Calculated properties

compound; space group; method; net moment [μB per formula unit]
InWO4; C2/m; DFT-HSE06; 0.00